First-principles data

Formula  Space group  Functional  Result
Nb-Mo-Al compound NbMo<sub>2</sub>Al  P4/mmm  DFT (PBEsol)  unit-cell volume (Z = 1) 62.55 Å³
SrCuMnTe<sub>3</sub> (strontium copper manganese telluride)  P2<sub>1</sub>/m  MACE-MPA-0 (machine-learned potential)  unit-cell volume (Z = 2) 337.5 Å³; volume per atom 28.12 Å³
CsRb<sub>2</sub>MnO<sub>4</sub> (cesium rubidium manganese oxide)  I-42m  HSE06 hybrid DFT  unit-cell volume (16 atoms) 349.6 Å³
ordered Ta<sub>0.5</sub>Nb<sub>0.5</sub>AsO<sub>5</sub>  Amm2  SevenNet-0 (machine-learned potential)  unit-cell volume (28 atoms) 434.8 Å³